Simulation summary

anti-Ruddlesden-Popper Ba4Sb2O (I4/mmm), electrons by HSE06+SOC => maximum power factor per unit relaxation time (PF/τ) at 300 K 2.4 ×10¹⁰ W/(m K² s), maximum power factor per unit relaxation time (PF/τ) at 600 K 6.5 ×10¹⁰ W/(m K² s)
Ge19Sb4I4 (P-43n) by r2SCAN0, of the electrons alone, at long wavelengths => birefringence Δn 0.000, optical index n 3.795